First-principles data

[r²SCAN] Ba₆Pd₂PtAu (space group R3): ΔE_hull = 42 meV per atom, atomisation energy per atom = 3.54 eV/atom, density of states at the Fermi level = 0.65 per eV per atom, bare Sommerfeld coefficient = 15.4 mJ/(mol K²), density = 5.82 g cm⁻³, DFT+SOC formation energy = -0.567 eV/atom
[r²SCAN] vanadium tetraphosphide (VP4) (space group C2/c): constant-volume heat capacity at 50 K = 9.5 J/(mol K), constant-volume heat capacity at 100 K = 38.5 J/(mol K), constant-volume heat capacity at 200 K = 83.5 J/(mol K), constant-volume heat capacity at 298 K = 102.5 J/(mol K), constant-volume heat capacity at 600 K = 118.5 J/(mol K), constant-volume heat capacity at 1000 K = 122.5 J/(mol K)
[r2SCAN+U] rubidium hexafluoronickelate(IV) (Rb2NiF6) (space group Fm3̄m): constant-volume heat capacity at 50 K = 62.1 J/(mol K), constant-volume heat capacity at 100 K = 107.1 J/(mol K), constant-volume heat capacity at 200 K = 160.2 J/(mol K), constant-volume heat capacity at 298 K = 187.2 J/(mol K), constant-volume heat capacity at 600 K = 213.3 J/(mol K), constant-volume heat capacity at 1000 K = 220.5 J/(mol K)
[r²SCAN] Zr5Au4In (space group P4/mmm): ΔE_hull = 57 meV per atom, atomisation energy per atom = 4.96 eV/atom, density of states at the Fermi level = 0.87 per eV per atom, bare Sommerfeld coefficient = 20.6 mJ/(mol K²), density = 11.25 g cm⁻³, DFT+SOC formation energy = -0.541 eV/atom